Calculated properties

With PET-OMAD-S+D3(BJ) (machine-learned potential), we obtain for AgScTe2 in R3m a unit cell volume (hexagonal axes, Z = 3) of 321.9 Å³. With SevenNet-l3i5 (machine-learned potential), we obtain for Cd2SSe in R3m a cell volume (hexagonal axes) of 1345 Å³, a number of formula units Z of 12 and a volume per atom of 28.01 Å³. With DFT (PBEsol), we obtain for Ni4CaB in P6/mmm a cell volume V (Z = 2) of 144.5 Å³ and a volume per atom of 12.04 Å³. With PET-MAD-S 1.6 (machine-learned potential), we obtain for ordered Mg0.5Zn0.5Te in P-4m2 a cell volume of 124.0 Å³ and a number of atoms in the cell of 4. Calculations on Hf3Na4Se14 in C2/c with r²SCAN+rVV10 yield a conventional cell volume of 2237 Å³, a number of atoms in the cell of 84 and a volume per atom of 26.63 Å³. Calculations on MgHgTe2 in R3m with SevenNet-l3i5 (machine-learned potential) yield a unit cell volume (hexagonal axes) of 432.2 Å³, a number of formula units Z of 3 and a volume per atom of 36.02 Å³. With WC, we obtain for GaAs in P63/mmc a unit cell volume (Z = 2) of 76.25 Å³. Calculations on BaSrAsBr in R3m with DFT (r2SCAN) yield a volume of the unit cell (hexagonal axes, 12 atoms) of 432.6 Å³. Calculations on Ag2Li3 in P4/mmm with PET-OMat-S (machine-learned potential) yield a unit-cell volume of 166.4 Å³, a number of atoms in the cell of 10 and a volume per atom of 16.64 Å³. With DFT (LDA), we obtain for fcc Ir a unit-cell volume (4 atoms) of 55.55 Å³. Calculations on Cu3SbS4 in Pmn21 with DFT (r2SCAN) yield a cell volume of 309.6 Å³, a number of atoms in the cell of 16 and a volume per atom of 19.35 Å³. With DFT (r2SCAN), we obtain for FeB-type MnB in Pnma a unit cell volume (Z = 4) of 66.56 Å³. Calculations on Cd2AgCs3F9 in P-3m1 with DFT (r2SCAN) yield a volume of the conventional unit cell (Z = 1) of 267.0 Å³ and a volume per atom of 17.80 Å³. With optPBE-vdW, we obtain for ordered CuBS0.5Te0.5Se in C2 a conventional cell volume of 287.1 Å³, a number of atoms in the cell of 16 and a volume per atom of 17.94 Å³. With r²SCAN+rVV10, we obtain for TiNaRbS3 in Cmcm a cell volume of 613.7 Å³ and a number of atoms in the cell of 24. Calculations on OsSb2 in Pnnm with r²SCAN+rVV10 yield a cell volume (6 atoms) of 128.7 Å³.